Computed values

Formula; Symmetry; System; Functional; Remark; Result
Y5Pd2Bi; No. 140; -; r2SCAN meta-GGA; -; "mean Bader basin volume (Y) 19.3 Å³; mean Bader basin volume (Pd) 33.3 Å³; mean Bader basin volume (Bi) 44.8 Å³"
Zr3Ni5; No. 123; -; r2SCAN meta-GGA; -; resistivity times mean free path along worst axis 24.8 ×10⁻¹⁶ Ω m²
SrPdIn3; No. 107; -; r2SCAN meta-GGA; -; bulk modulus 57 GPa
CuAl0.5Rh0.5O2; No. 166; random alloy; r2SCAN meta-GGA; -; volume 10.8 Å³/atom
Rb2CoF6; No. 225; -3.6% uniaxial strain along [001], other dimensions held; AM05; -; magnetic moment 0.11 μB/atom
SrRuO3; No. 11; -; r2SCAN meta-GGA; -; "quadrupole coupling size (Ru) 47.4 MHz; highest NQR line (Ru) 14.1 MHz"
LaCrO3; Pnma; -; r2SCAN+U; -; magnetic moment 0.00 μB/atom
Al4Cr2O9; No. 165; -; r2SCAN+U; -; distance to the next valence band of its spin 0.00 eV
Ni5Ir2Zn; No. 42; 193Ir Mössbauer spectrum; r2SCAN meta-GGA; -; isomer shift against Ir metal (Ir) 0.90 mm/s
Rb2Sn2O3; No. 59; -; r2SCAN meta-GGA; -; magnetic moment 0.00 μB/atom
YbPo; No. 225; -; r2SCAN+rVV10; One compound that might be among its lowest competing phases, Yb2Po3 (structure by analogy, space group P2_1/m, with 30 atoms in its primitive cell), went uncalculated, so the energy above the hull may be too low; energy above hull 0.0 meV/atom
Nb2Ni2Zn3; No. 12; -1% uniaxial strain along [010]; r2SCAN meta-GGA; -; "longest distance from Ni to its first shell of neighbours 2.856 Å; mean transverse strain 0.405 %"